Calculated properties

Calculations on tetragonal In₄NP₂As (No. 121) with PET-OMat-S (machine-learned potential) yield a unit cell volume (32 atoms) of 771.3 Å³ and a volume per atom of 24.10 Å³.

With SevenNet-0+D3(BJ) (machine-learned potential), we obtain for ordered Hf₀.₅Zr₀.₅O₂ (No. 12) a unit cell volume of 357.0 Å³ and a number of atoms in the cell of 24.

Calculations on HfPt8 (I4/mmm) with r2SCAN+rVV10 yield a unit cell volume of 278.3 Å³ and a number of atoms in the cell of 18.

Calculations on tetragonal Mg₄NiCu (No. 124) with MACE-MPA-0 (machine-learned potential) yield a unit cell volume of 214.1 Å³, a number of formula units Z of 2 and a volume per atom of 17.84 Å³.

With r2SCAN, we obtain for hexagonal tantalum phosphide (No. 189) a unit cell volume (6 atoms) of 107.1 Å³ and a volume per atom of 17.86 Å³.

With r2SCAN, we obtain for Ba2HfOF6 (C2/c) a unit cell volume (40 atoms) of 604.4 Å³ and a volume per atom of 15.11 Å³.

Calculations on monoclinic SiGe₃O₈ (No. 5) with PBEsol yield a unit cell volume of 353.2 Å³, a number of formula units Z of 2 and a volume per atom of 14.72 Å³.

With r2SCAN, we obtain for HfTa4C5 (I4/m) a unit cell volume of 226.6 Å³ and a number of atoms in the cell of 20.

With MACE-MPA-0 (machine-learned potential), we obtain for orthorhombic Co₂Pt₆Ni (No. 69) a unit cell volume of 514.3 Å³ and a number of formula units Z of 4.

Calculations on monoclinic Cu₂HgGeS₂Te₂ (No. 5) with optPBE-vdW yield a unit cell volume of 404.2 Å³ and a number of formula units Z of 2.

Calculations on monoclinic Y₂VO₅ (No. 15) with r2SCAN+U yield a unit cell volume of 898.6 Å³ and a number of formula units Z of 8.

With PBEsol, we obtain for tetragonal Sc₃MgAg₄ (No. 123) a unit cell volume of 151.9 Å³ and a number of atoms in the cell of 8.